First-principles data

According to r²SCAN, Ga6Yb (P4/nbm) has a states at Fermi level with spin-orbit coupling of 0.55 per eV per atom.

According to r²SCAN, NiPt2Cu (P4/mmm) has a states at Fermi level with spin-orbit coupling of 0.72 per eV per atom and a cohesive energy with spin-orbit coupling of 4.81 eV/atom.

At the r²SCAN level, Ni2PdTe2 (C2/c) shows a states at Fermi level with spin-orbit coupling of 0.65 per eV per atom.

At the r²SCAN level, Au4Pd4Sc (I4/mmm) shows a states at Fermi level with spin-orbit coupling of 0.34 per eV per atom.

At the r²SCAN level, Ti6TaAl3 (P21/m) shows a states at Fermi level with spin-orbit coupling of 0.83 per eV per atom and a cohesive energy with spin-orbit coupling of 4.89 eV/atom.

According to r2SCAN+rVV10, PaY2Tl3S6 (C2/m) has a states at Fermi level with spin-orbit coupling of 0.47 per eV per atom.

At the r2SCAN+U level, BaAc3Fe4O12 (Amm2) shows a states at Fermi level with spin-orbit coupling of 0.10 per eV per atom.

At the r²SCAN level, Ga2PtPdTi2 (P-6m2) shows a states at Fermi level with spin-orbit coupling of 0.40 per eV per atom.